DFT results

formula, symmetry, method, remark, result
wurtzite InN, P63mc, r2SCAN + spin-orbit coupling, "The undoped crystal's own electrons and holes change the coefficient by 10 μV/K or more up to 10¹⁹ per cm³ at 300 K, up to 10²⁰ at 600 K and up to 10²⁰ at 900 K, and the second set's often at heavier doping and lower temperature too. Those values, of which some even have their sign reversed, hang on the gap, and on giving electrons and holes the same relaxation time. r2SCAN usually makes a gap too narrow. HSE06 gives these bands a gap of 0.68 eV", "S_a (undoped, 300 K) -100 uV/K; S_a (undoped, 600 K) -87 uV/K; S_a (undoped, 900 K) -81 uV/K; undoped thermopower at 300 K with ∇T along c -106 uV/K; undoped thermopower at 600 K with ∇T along c -94 uV/K; undoped thermopower at 900 K with ∇T along c -87 uV/K"
Ag2GeTe2S, #36, r2SCAN + spin-orbit coupling, "The undoped crystal's own electrons and holes change the coefficient by 10 μV/K or more up to 10¹⁸ per cm³ at 300 K, up to 10¹⁹ at 600 K and up to 10²⁰ at 900 K, and the second set's often at heavier doping and lower temperature too. Those values, of which some even have their sign reversed, hang on the gap, and on giving electrons and holes the same relaxation time. r2SCAN usually makes a gap too narrow. HSE06 gives these bands a gap of 0.62 eV", intrinsic Seebeck coefficient at 300 K -274 uV/K; intrinsic Seebeck coefficient at 600 K -136 uV/K; intrinsic Seebeck coefficient at 900 K -55 uV/K
Ba2CaIn2As4, #12, r2SCAN + spin-orbit coupling, "The undoped crystal's own electrons and holes change the coefficient by 10 μV/K or more up to 10¹⁹ per cm³ at 600 K and up to 10¹⁹ at 900 K, and the second set's often at heavier doping and lower temperature too. Those values, of which some even have their sign reversed, hang on the gap, and on giving electrons and holes the same relaxation time. r2SCAN usually makes a gap too narrow. HSE06 gives these bands a gap of 0.76 eV", intrinsic Seebeck coefficient at 300 K -341 uV/K; intrinsic Seebeck coefficient at 600 K -167 uV/K; intrinsic Seebeck coefficient at 900 K -118 uV/K
CaAl2C2, #164, r2SCAN + spin-orbit coupling, "The undoped crystal's own electrons and holes change the coefficient by 10 μV/K or more up to 10¹⁸ per cm³ at 900 K, and the second set's often at heavier doping and lower temperature too. Those values hang on the gap, and on giving electrons and holes the same relaxation time. r2SCAN usually makes a gap too narrow. HSE06 gives these bands a gap of 1.59 eV", "S_a (undoped, 600 K) -507 uV/K; S_a (undoped, 900 K) -389 uV/K; undoped thermopower at 600 K with ∇T along c 334 uV/K; undoped thermopower at 900 K with ∇T along c 252 uV/K"
HfTi2Pt4Sb4, I-42m, r2SCAN + spin-orbit coupling, "The undoped crystal's own electrons and holes change the coefficient by 10 μV/K or more up to 10¹⁹ per cm³ at 900 K, and the second set's often at heavier doping and lower temperature too. Those values hang on the gap, and on giving electrons and holes the same relaxation time. HSE06 gives these bands a gap of 1.36 eV", "S_a (undoped, 600 K) 297 uV/K; S_a (undoped, 900 K) 201 uV/K; undoped thermopower at 600 K with ∇T along c -294 uV/K; undoped thermopower at 900 K with ∇T along c -160 uV/K"
WGe2, Pnma, r2SCAN + spin-orbit coupling, "The undoped crystal's own electrons and holes change the coefficient by 10 μV/K or more up to 10²¹ per cm³ at 300 K, up to 10²¹ at 600 K and up to 10²¹ at 900 K, and the second set's often at heavier doping and lower temperature too. Those values hang on the overlap, and on giving electrons and holes the same relaxation time. HSE06 gives these bands no gap", undoped thermopower at 600 K with ∇T along c -17 uV/K; undoped thermopower at 900 K with ∇T along c -34 uV/K
AuGeP, C2, r2SCAN + spin-orbit coupling, "The undoped crystal's own electrons and holes change the coefficient by 10 μV/K or more up to 10¹⁸ per cm³ at 600 K and up to 10¹⁹ at 900 K, and the second set's often at heavier doping and lower temperature too. Those values hang on the gap, and on giving electrons and holes the same relaxation time. r2SCAN usually makes a gap too narrow. HSE06 gives these bands a gap of 0.57 eV", intrinsic Seebeck coefficient at 300 K 63 uV/K; intrinsic Seebeck coefficient at 600 K 57 uV/K; intrinsic Seebeck coefficient at 900 K 51 uV/K
Ge5Si11, P1, r2SCAN + spin-orbit coupling, "The undoped crystal's own electrons and holes change the coefficient by 10 μV/K or more up to 10¹⁹ per cm³ at 900 K, and the second set's often at heavier doping and lower temperature too. Those values hang on the gap, and on giving electrons and holes the same relaxation time. r2SCAN usually makes a gap too narrow. HSE06 gives these bands a gap of 1.03 eV", intrinsic Seebeck coefficient at 600 K -66 uV/K; intrinsic Seebeck coefficient at 900 K -6 uV/K
Cd2ZnSe2S, #36, r2SCAN + spin-orbit coupling, -, "S_a (undoped, 900 K) -612 uV/K; thermopower S (undoped, b direction, 900 K) -632 uV/K; undoped thermopower at 900 K with ∇T along c -679 uV/K"
BeAs2, #14, r2SCAN + spin-orbit coupling, "The undoped crystal's own electrons and holes change the coefficient by 10 μV/K or more up to 10¹⁸ per cm³ at 900 K, and the second set's often at heavier doping and lower temperature too. Those values hang on the gap, and on giving electrons and holes the same relaxation time. r2SCAN usually makes a gap too narrow. HSE06 gives these bands a gap of 1.40 eV", intrinsic Seebeck coefficient at 600 K 67 uV/K; intrinsic Seebeck coefficient at 900 K 23 uV/K
Sn3As2S6, #147, HSE06 + spin-orbit coupling, -, "S_a (undoped, 600 K) 240 uV/K; S_a (undoped, 900 K) 156 uV/K; undoped thermopower at 600 K with ∇T along c 157 uV/K; undoped thermopower at 900 K with ∇T along c 110 uV/K"
Cu2HgSnSeS3, Cm, HSE06 + spin-orbit coupling, -, intrinsic Seebeck coefficient at 600 K -355 uV/K; intrinsic Seebeck coefficient at 900 K -225 uV/K
KCd4As3, #166, r2SCAN + spin-orbit coupling, "The undoped crystal's own electrons and holes change the coefficient by 10 μV/K or more up to 10¹⁹ per cm³ at 300 K, up to 10²⁰ at 600 K and up to 10²⁰ at 900 K, and the second set's often at heavier doping and lower temperature too. Those values, of which some even have their sign reversed, hang on the gap, and on giving electrons and holes the same relaxation time. r2SCAN usually makes a gap too narrow", "S_a (undoped, 300 K) -114 uV/K; S_a (undoped, 600 K) -92 uV/K; S_a (undoped, 900 K) -79 uV/K; undoped thermopower at 300 K with ∇T along c 188 uV/K; undoped thermopower at 600 K with ∇T along c 191 uV/K; undoped thermopower at 900 K with ∇T along c 170 uV/K"
CuAlOSe, P4/nmm, HSE06 + spin-orbit coupling, -, intrinsic Seebeck coefficient at 300 K 56 uV/K; intrinsic Seebeck coefficient at 600 K 65 uV/K; intrinsic Seebeck coefficient at 900 K 64 uV/K
NbRhSi, Pnma, HSE06 + spin-orbit coupling, -, "S_a (undoped, 300 K) 12 uV/K; S_a (undoped, 600 K) 15 uV/K; S_a (undoped, 900 K) 15 uV/K; thermopower S (undoped, b direction, 300 K) 6 uV/K; thermopower S (undoped, b direction, 600 K) 4 uV/K; thermopower S (undoped, b direction, 900 K) 2 uV/K"
BaSrTi2N4, #99, r2SCAN + spin-orbit coupling, "The undoped crystal's own electrons and holes change the coefficient by 10 μV/K or more up to 10¹⁸ per cm³ at 900 K, and the second set's often at heavier doping and lower temperature too. Those values hang on the gap, and on giving electrons and holes the same relaxation time. r2SCAN usually makes a gap too narrow. HSE06 gives these bands a gap of 1.83 eV", intrinsic Seebeck coefficient at 600 K -487 uV/K; intrinsic Seebeck coefficient at 900 K -279 uV/K